Calculated properties

crystal & symmetry & case & theory & γ$_{el}$ [mJ/(mol K²)] \\
\hline
C11b Cr2Al & I4/mmm & - & PBEsol+DMFT & 9.648 \\
NbCu$_7$ & #225 & +1.6% biaxial strain in the (001) plane & PBEsol+DMFT & 38.728 \\
CaRu$_2$Ga$_3$ & #63 & - & PBEsol+DMFT & 7.680 \\
Hf$_3$TiTe$_8$ & #166 & - & PBEsol+DMFT & 9.02 \\
BaVCoP$_2$ & #119 & at 1.5 GPa & PBEsol+DMFT & 23.400 \\
Hf2MnRh & Fm-3m & (110) surface, 4.5 Å film & PBEsol+DMFT & 37.576 \\
BaPdP2 & Cmcm & - & PBEsol+DMFT & 2.656 \\
ZrVNi2Ge4 & P4mm & - & PBEsol+DMFT & 26.136 \\
Ti$_3$Au & #123 & - & PBEsol+DMFT & 14.068 \\
NbV$_2$S$_3$ & #155 & - & PBEsol+DMFT & 17.694 \\
RuNi$_2$Cu(11$\bar{2}$0) slab & #160 & 3.8 Å film & PBEsol+DMFT & 40.16 \\
Mn$_2$Fe$_3$Al$_4$ & #164 & - & PBEsol+DMFT & 96.57 \\
TiWCo$_4$Ag$_2$ & #115 & - & PBEsol+DMFT & 5.816 \\
TiAlSi & #189 & - & PBEsol+DMFT & 8.223 \\
LaNi2Ga5 & Immm & - & PBEsol+DMFT & 7.040 \\
Pt$_4$Ni$_3$Ga(100) slab & #139 & 5.8 Å film & PBEsol+DMFT & 78.080 \\